Simulation summary

In the lab, ZnF2 (P42/mnm) shows a cohesive energy of 244.8 kcal/mol and a density of 4.95 g/cm³ (tetragonal). According to r²SCAN, rutile ZnF2 has an energy above the convex hull of 0.0 meV atom⁻¹, a cohesive energy of 3.67 eV/atom and a density of 4.96 g/cm^3.
At the LDA level, Nb2Ta2GeSi (P4mm) shows a volume of 16.3 A^3/atom.
At the r²SCAN+rVV10 level, Pnna GeAsSe (001) covered by Pna2_1 MgSiN2 (010) shows a work of separation W_sep of 0.533 J/m2, a d_min (film–substrate) of 2.69 Å and an interfacial dipole energy of 0.336 eV.
According to r²SCAN+rVV10, MgMnTe2 (P-4m2) has a largest spin magnetic moment in an atom-centered sphere of 4.36 μB.
At the r²SCAN level, VWCr (I4mm) shows a C11 of 470 GPa, a C12 of 156 GPa, a C13 of 167 GPa, a C33 of 455 GPa, a C44 of 89.6 GPa and a C66 of 88.3 GPa.
In experiments on FeSO3·3H2O (P21/c), the density is 2.55 g/cm³. According to r²SCAN+U+rVV10, alpha-FeSO3·3H2O has a density of 2.52 g/cm^3 and an E_hull (compound itself excluded from the hull) of 33 meV atom⁻¹.
According to LDA, InCl2I (C2/m) has a lowest zone-centre optic mode frequency (negative when imaginary) of -38.84 cm^-1.
At the r²SCAN level, CaAlPaO5 (C2/c) shows an energy above the convex hull of 106 meV atom⁻¹, a cohesive energy of 6.82 eV/atom, a density of 5.44 g/cm^3 and an energy of formation including the spin-orbit interaction of -3.549 eV/atom.